Computed values

Crystal & Symmetry & System & Theory & Frequency below which heat is carried (50%) [cm-1] & Frequency below which heat is carried (90%) [cm-1] \\
\hline
KAl(CO₃)₂ & R3̄, rhombohedral & at 600 K & r2SCAN meta-GGA & 87 & 338 \\
La3MnGaSe7 & P63 & at 600 K & r2SCAN+rVV10 & 29 & 74 \\
Pr₂TiO₅ & Pnma, orthorhombic & at 600 K & r2SCAN meta-GGA & 55 & 242 \\
Cs2SiS3 & C2/m & at 300 K & r2SCAN+rVV10 & 27 & 70 \\
Cs2LiRuCl6 & P-3m1 & at 300 K & r2SCAN+rVV10 & 33 & 144 \\
MnSnF₆ & R3̄, rhombohedral & at 300 K & r2SCAN+U & 52 & 156 \\
Ca3Zr2SnN6 & C2/m & at 600 K & r2SCAN meta-GGA & 79 & 265 \\
CeCdAsO & P4/nmm & at 300 K & r2SCAN meta-GGA & 44 & 266 \\